DFT results

Formula, Symmetry, Case, Method, Result
Al3CuCa3Si2, P-62m, -, GGA-PBEsol, "lowest zone-center optical phonon frequency (negative if imaginary) 128.8 cm-1; ρab (phonon-limited, 300 K) 43.62 micro-ohm cm; phonon-limited electrical resistivity ρc at 300 K 46.87 micro-ohm cm; electron-phonon coupling parameter 0.292; mean free path of electrons at 300 K 9.697 nm"
Sc2HgSe2Te2, C2, "(001) biaxial strain, ε∥ = +3%, ε⊥ = 0", r²SCAN, lowest zone-center optical phonon frequency (negative if imaginary) 19.34 cm-1; mean clamped-ion dielectric constant 6.772; zero-frequency electronic refractive index (directional average) 2.602
GaPSiSe, P3m1, -, PET-OMat-S+D3(BJ) (machine-learned potential), lowest zone-center optical phonon frequency (negative if imaginary) 71.37 cm-1
Co2VHfB6, C2/m, -, MACE-MPA-0 (machine-learned potential), lowest zone-center optical phonon frequency (negative if imaginary) 118.0 cm-1